Calculated properties

With PBE+D3(BJ), we obtain for an atomically thin sheet of BiSbSe$_3$ (space group R3m) (3 layers) a cleavage energy E$_{cl}$ of 0.42 J/m2.

Calculations on an atomically thin sheet of ordered In$_{0.375}$Ga$_{0.625}$Se (space group Cm) (2 layers) with PET-OMAD-S+D3(BJ) (machine-learned potential) yield a cleavage energy E$_{cl}$ of 0.48 J/m2.

With PBE+D3(BJ), we obtain for an atomically thin sheet of BiAuAsBr (space group R3m) (3 layers) a cleavage energy E$_{cl}$ of 0.46 J/m2.

Calculations on an atomically thin sheet of SnPbO$_2$ (space group P4mm) (2 layers) with rev-vdW-DF2 yield a cleavage energy E$_{cl}$ of 0.56 J/m2.

With rev-vdW-DF2, we obtain for an atomically thin sheet of r-BN (space group R3m) (1 layer) a cleavage energy E$_{cl}$ of 0.35 J/m2.

Calculations on an atomically thin sheet of BiSbSe$_2$Te (space group R3m) (1 layer) with r²SCAN+D3(BJ) yield a cleavage energy E$_{cl}$ of 0.33 J/m2.

With DFT (LDA), we obtain for an atomically thin sheet of Janus SnSSe (space group P3m1) (1 layer) a cleavage energy E$_{cl}$ of 0.20 J/m2.

Calculations on a sheet of ZrSnS2Se2 (space group Pm) (2 layers) with PET-OMat-S+D3(BJ) (machine-learned potential) yield a cleavage energy E$_{cl}$ of 0.39 J/m2.